According to r2SCAN+rVV10, K2LaAcTe4 [P2/m] has an elastic tensor component C11 of 55.7 GPa, an elastic tensor component C12 of 15.8 GPa, an elastic tensor component C13 of 17.8 GPa, an elastic tensor component C22 of 55.7 GPa, an elastic tensor component C23 of 18.0 GPa and an elastic tensor component C33 of 37.0 GPa.
At the r2SCAN+rVV10 level, K2[B(OH)3](C2O4) [Pnma] shows a hole effective mass along the a axis of 12 mₑ and an effective mass of holes in the c direction of 18 mₑ.